Simulation summary

With r2SCAN+rVV10 with HSE06 band edges, we obtain for bromine on the sulfur site in AsBi2S2 (C2/m, no. 12) (4i, frac. coords. 0.47 0 0.76, growth conditions minimizing the defect's E_form) an energy of formation for net charge +1 with the electron chemical potential at the VBM of -0.07 eV and an energy of formation for net charge 0 with the electron chemical potential at the VBM of 0.60 eV.
Calculations on AsGa3SeTe2(010) (Cm, no. 8) with r2SCAN+rVV10 yield a valence band maximum below the vacuum level of 5.49 eV.
Calculations on Sc3CoMn2 intermetallic (P4/mmm, no. 123) with PET-OMat-S (machine-learned potential) (remark: without LO-TO splitting) yield a maximum zone-center phonon frequency (no LO-TO splitting) of 245 cm⁻¹.
With HSE06 + SOC, we obtain for electron transport in CdInPS (R3m, no. 160) a peak thermoelectric power factor per relaxation time at room temperature of 1.4 ×10¹⁰ W/(m K² s), a peak thermoelectric power factor per relaxation time at 600 K of 3.8 ×10¹⁰ W/(m K² s) and a peak thermoelectric power factor per relaxation time at 900 K of 6.8 ×10¹⁰ W/(m K² s).
Calculations on lanthanum on the strontium site in strontium tantalum fluoride (SrTaF7) (P2_1/m, no. 11) with r2SCAN with HSE06 band edges (remark: further charges may be stable; Its formation energy is below zero at every Fermi level, so either the crystal takes up this defect in bulk, or a competing phase that would limit it isn't listed) yield a donor level (+/0) above Ev of 6.02 eV and a donor level (+/0) below Ec of 1.83 eV.
Calculations on lanthanum vanadium oxide (LaVO4) (P2_1/c, no. 14) with rev-vdW-DF2 yield an E_f of -3.19 eV atom⁻¹.
With r2SCAN+rVV10, we obtain for In5ICl4 (C2/m) an electron density-of-states effective mass of 0.57 m0, a NC (300 K) of 1.1e+19 cm⁻³, an energy difference between the first and second conduction bands of 0.69 eV, a hole effective mass of 0.34 m0, a valence band DOS mass of 0.53 m0 and an effective density of states for holes at room temperature of 9.7e+18 cm⁻³.
With MACE-MPA-0 (machine-learned potential), we obtain for Pd6Ni2AuSn3 intermetallic (C2/m, no. 12) an E_f of -0.35 eV atom⁻¹.